With PET-OMat-S (machine-learned potential), we obtain for fcc gold a volume of the conventional unit cell (4 atoms) of 71.76 Å³.